- ZrTaNbRu3 (space group P4mm, tetragonal): r2SCAN cell volume V 97.92 Å³, number of atoms in the cell 6, volume per atom 16.32 Å³
- Ca4CdCu3O8 (space group I4/mmm, tetragonal): r2SCAN unit cell volume (Z = 2) 394.8 Å³, volume per atom 12.34 Å³